Calculated properties

| formula | space group | theory | energy relative to the Amm2 structure [meV/atom] |
|---|---|---|---|
| CoCu | Pm3̄m, #221 | PET-OMat-S (machine-learned potential) | 153.9 |